First-principles data

At the r²SCAN+U level, SnVO4 (Cmmm) (at 600 K) shows a wavenumber below which vibrational modes carry 50% of the heat current of 118 cm^-1 and a wavenumber below which vibrational modes carry 90% of the heat current of 315 cm^-1.

At the r2SCAN level, Al2CuW3 (P2/m) shows a density of states N(E) averaged over approximately EF ± 0.2 eV of 0.471 states/eV per atom, a ħω_p (directional average) of 5.585 eV and a (ρλ)_avg over directions of 10.36 10⁻¹⁶ Ω m².

At the HSE06 level, Al4P3Sb (P-4m2) shows a calculated bandgap of 1.3 eV.

At the HSE06 level, Mg3As2I12 (P-3) shows a calculated bandgap of 3.2 eV.

At the r2SCAN level, InNiTm (P-62m) shows a ⟨q_Bader⟩(Tm) of 1.50 e, a ⟨q_Bader⟩(Ni) of -1.12 e and a ⟨q_Bader⟩(In) of -0.38 e.

At the r²SCAN with HSE06 band edges level, S_i in ZnMgS2 (P-4m2) (growth conditions giving the lowest defect formation energy) shows a formation energy at the VBM for charge state +4 of 1.45 eV, a formation energy at the VBM for charge state +3 of 1.34 eV, a formation energy at the VBM for charge state +2 of 1.01 eV, a formation energy at the VBM for charge state +1 of 0.87 eV, a formation energy at the VBM for charge state 0 of 1.35 eV and a formation energy at the VBM for charge state -1 of 4.78 eV.

At the r2SCAN level, Al12Ga2Zn5 (Immm) shows a per-atom electron population of the occupied Al(3p) states of 2.3 and an occupied Al 3p band center relative to the Fermi level of -4.49 eV.

According to a hydrogen-like model (on r²SCAN's band mass), H_i in CuAg2AsO4 (P1) (remark: a hydrogen-like estimate) has a donor ionization energy of 0.11 eV and an ionisation energy of the defect's deepest level with respect to the closer band edge of 0.11 eV.

According to r²SCAN with HSE06's shift, amorphous Hf64Si20Zr16 oxynitride with 12% N (remark: a learned potential made the glass) has a calculated optical band gap Eg from the Tauc plot of 4.234 eV and a real part of the refractive index at 633 nm of 2.091.

At the HSE06+D3(BJ) level, C7H11NO5 (P-1) (uniaxial strain ∥ [010]: -1%) (remark: doubtful) shows a hole eff. mass (directional harmonic avg.) of 6.492 m_0.

According to r2SCAN, CuSc3O (Cmcm) (uniaxial strain ∥ [100]: +2%) has a density of states N(E) averaged over approximately EF ± 0.2 eV of 0.858 states/eV per atom, an energy difference ΔE with respect to the unstrained lattice of 2.894 meV atom⁻¹ and a stress along the uniaxial loading direction (positive for tension) of 2.917 GPa.

At the PBEsol level, Ni3As2O8 (P-1) shows an E_f of -0.9 eV per atom. As measured, Ni3As2O8 (phase not stated) has a formation enthalpy of -1849.3 kJ/mol (298.15 K).